{"formula": "ScMn2B6", "sg": "Immm", "xc": "r2SCAN", "conventional cell volume [Å³]": 155.7, "number of formula units Z": 2}
{"formula": "Sr3Ag2In3", "sg": "Cmcm", "xc": "r2SCAN", "unit-cell volume (Z = 4) [Å³]": 946.6}
{"formula": "CuCdGaS3", "sg": "Cm", "xc": "PBEsol", "unit cell volume (Z = 4) [Å³]": 485.5}
{"formula": "Ga2(SeO4)3 (gallium(III) selenate)", "sg": "R-3", "xc": "r2SCAN", "volume of the conventional unit cell (hexagonal axes) [Å³]": 1388, "number of formula units Z": 6}
{"formula": "Nb2Pd3", "sg": "I4/mmm", "xc": "r2SCAN", "unit cell volume [Å³]": 158.9, "number of atoms in the cell": 10}
{"formula": "Sc3Co2Cu", "sg": "P4/mmm", "xc": "r2SCAN", "unit cell volume [Å³]": 96.54, "number of atoms in the cell": 6, "volume per atom [Å³]": 16.09}
{"formula": "C18H10Cl2O2S2", "sg": "P-1", "xc": "r2SCAN+D3(BJ)", "volume of the conventional unit cell (34 atoms) [Å³]": 373.4}
{"formula": "TaNbPd2", "sg": "P4/mmm", "xc": "TPSS", "unit-cell volume [Å³]": 64.28, "number of formula units Z": 1}
{"formula": "CaAu2In2", "sg": "I4/mmm", "xc": "r2SCAN", "volume of the unit cell (10 atoms) [Å³]": 236.9, "volume per atom [Å³]": 23.69}
{"formula": "CsInSbBr7", "sg": "Cm", "xc": "r2SCAN+rVV10", "unit-cell volume [Å³]": 722.4, "number of formula units Z": 2}
{"formula": "Sr2LaO3", "sg": "P-3m1", "xc": "r2SCAN", "unit cell volume [Å³]": 1177, "number of formula units Z": 10, "volume per atom [Å³]": 19.62}
{"formula": "TiS2 (titanium disulphide)", "sg": "Pca2_1", "xc": "HISS+SOC", "cell volume (Z = 4) [Å³]": 204.2, "volume per atom [Å³]": 17.02}
{"formula": "B11 TiAu", "xc": "LDA", "unit cell volume [Å³]": 64.12, "number of formula units Z": 2, "volume per atom [Å³]": 16.03}
{"formula": "BaCu2GeS4", "sg": "P3121", "xc": "r2SCAN+rVV10", "unit cell volume (Z = 3) [Å³]": 511.2, "volume per atom [Å³]": 21.30}
{"formula": "galena (PbS)", "sg": "Fm-3m", "xc": "MS2", "cell volume (Z = 4) [Å³]": 208.2}
{"formula": "Ba2Pb3SnS6", "sg": "C2", "xc": "PBEsol", "volume of the conventional unit cell [Å³]": 659.2, "number of formula units Z": 2}
{"formula": "Cr2NiRh", "sg": "Pmmn", "xc": "r2SCAN", "unit cell volume (Z = 2) [Å³]": 101.3}
{"formula": "C14 FeBe2", "xc": "r2SCAN", "cell volume (12 atoms) [Å³]": 103.4, "volume per atom [Å³]": 8.620}
{"formula": "MnPt3Pd", "sg": "Imm2", "xc": "HSE06", "remark": "not the ground state; doubtful", "cell volume V (Z = 2) [Å³]": 151.8, "volume per atom [Å³]": 15.18}
{"formula": "Pb2SSe", "sg": "P4/nmm", "xc": "SevenNet-l3i5 (machine-learned potential)", "cell volume [Å³]": 228.9, "number of formula units Z": 2}
{"formula": "CaPd4O8", "sg": "R-3m", "xc": "MACE-MPA-0 (machine-learned potential)", "conventional cell volume (hexagonal axes, Z = 3) [Å³]": 558.2, "volume per atom [Å³]": 14.31}
{"formula": "Al2TeSSe", "sg": "Cc", "xc": "r2SCAN", "unit cell volume (Z = 4) [Å³]": 575.0}
{"formula": "GeIn3SbSe7", "sg": "P3m1", "xc": "rVV10", "volume of the conventional unit cell [Å³]": 317.5, "number of formula units Z": 1}
{"formula": "MgCd2Ca2HgO6", "sg": "Cm", "xc": "PBEsol", "unit cell volume (24 atoms) [Å³]": 362.7}
{"formula": "Ba2HgGa2O6", "sg": "R-3m", "xc": "MACE-MPA-0 (machine-learned potential)", "unit cell volume (hexagonal axes) [Å³]": 593.5, "number of atoms in the cell": 33, "volume per atom [Å³]": 17.99}
{"formula": "Ga3AlN2P2", "sg": "P3m1", "xc": "PET-OMat-S (machine-learned potential)", "cell volume [Å³]": 128.2, "number of formula units Z": 1}
{"formula": "LaIn4", "sg": "Imma", "xc": "r2SCAN+rVV10", "cell volume V [Å³]": 524.4, "number of formula units Z": 4}
{"formula": "Nb7Co6", "sg": "R-3m", "xc": "PET-OMAD-S (machine-learned potential)", "cell volume (hexagonal axes, Z = 3) [Å³]": 540.0}
{"formula": "Ga6PSb4As", "sg": "C2", "xc": "HSE06", "unit-cell volume [Å³]": 631.0, "number of atoms in the cell": 24}
{"formula": "La6MoO12", "sg": "R-3", "xc": "PET-MAD-S 1.6 (machine-learned potential)", "cell volume (hexagonal axes, Z = 3) [Å³]": 908.8}
{"formula": "Ti2ZnGa", "sg": "P4/mmm", "xc": "AM05", "unit-cell volume (4 atoms) [Å³]": 59.91, "volume per atom [Å³]": 14.98}
{"formula": "ZnIn2SnAs4", "sg": "I-42m", "xc": "r2SCAN", "cell volume V [Å³]": 429.9, "number of atoms in the cell": 16}